DFT results

r²SCAN gives CsAg$_2$(SeO$_3$)$_2$ [P$\bar{1}$] an electron density of states mass of 6.2 m_e, an effective density of conduction states at 300 K of 3.9e+20 per cm³, a distance to the next conduction band of its spin of 3.12 eV, a hole mass of 1.9 m_e, a hole density of states mass of 5.9 m_e and an effective density of valence states at 300 K of 3.6e+20 per cm³. r2SCAN+rVV10 predicts that NaAsSe$_3$ [P2$_1$] has an electron density of states mass of 0.41 m_e, an effective density of conduction states at 300 K of 6.6e+18 per cm³, a distance to the next conduction band of 0.68 eV, a hole mass of 1.6 m_e, a hole density of states mass of 4.4 m_e and an effective density of valence states at 300 K of 2.3e+20 per cm³.